DFT results

DFT (r2SCAN) run on Fe3ZnAl4 [P4/mmm, No. 123] finished: energy above hull = 56 meV/atom, cohesive energy = 3.89 eV/atom, states at Fermi level = 0.45 per eV per atom, unenhanced Sommerfeld coefficient = 8.40 mJ/(mol K²), density = 5.39 g/cm³
r²SCAN+rVV10 run on glassy GeSbSe (atomic ratio Ge:Sb:Se = 18:17:65) (remark: a learned potential made the glass) finished: vibrational entropy at 300 K = 5.04 k_B per atom, zero-point energy = 25.9 meV/atom